{"formula": "Hf3TiN4", "sg": "R-3m, No. 166", "case": "spin-orbit: if heavy", "xc": "Eliashberg theory (on r2SCAN's linear response, with PBEsol's spin-orbit correction)", "Tc (isotropic Migdal–Eliashberg) [K]": 11.9, "anisotropic Eliashberg Tc (r2SCAN, with any spin-orbit correction) [K]": 12.3, "electron-phonon coupling strength": 0.86, "logarithmic average phonon frequency ω_log in r2SCAN, including any spin-orbit correction [meV]": 24.8, "Sommerfeld constant from r2SCAN with any spin-orbit coupling correction included [mJ/(mol K²)]": 11.29, "clean-limit London penetration depth (r2SCAN, with any spin-orbit correction) [nm]": 39}
{"formula": "AlSi2", "sg": "I41/amd, No. 141", "case": "spin-orbit: if heavy", "xc": "isotropic Eliashberg theory in r2SCAN", "Tc (isotropic Migdal–Eliashberg) [K]": 0.6}